Calculated properties

According to AM05, hexagonal strontium nickelate has a conventional cell volume (10 atoms) of 117.7 Å³ and a volume per atom of 11.77 Å³.
According to r2SCAN meta-GGA, CaRhPtGa$_{2}$ in I$\bar{4}$m2, no. 119 has a conventional cell volume of 182.5 Å³, a number of formula units Z of 2 and a volume per atom of 18.25 Å³.
At the PET-OMat-S (machine-learned potential) level, rock-salt strontia shows a conventional cell volume (8 atoms) of 140.9 Å³.
At the r2SCAN+D3(BJ)-ATM level, YScCu$_{2}$Te$_{4}$ in P2/m, no. 10 shows a conventional cell volume of 214.6 Å³, a number of formula units Z of 1 and a volume per atom of 26.82 Å³.
At the r2SCAN meta-GGA level, CeHf$_{2}$O$_{6}$ in Pca2$_{1}$, no. 29 shows a conventional cell volume (Z = 4) of 431.3 Å³.
According to MACE-MPA-0 (machine-learned potential), HfNbN$_{2}$ in Pmmn, no. 59 has a conventional cell volume of 89.88 Å³ and a number of formula units Z of 2.
At the r2SCAN meta-GGA level, In3Se2S2 in C2/m shows a conventional cell volume of 336.0 Å³ and a number of formula units Z of 2.
At the r2SCAN+rVV10 level, Fr2Te in Fm-3m shows a conventional cell volume of 729.0 Å³ and a number of formula units Z of 4.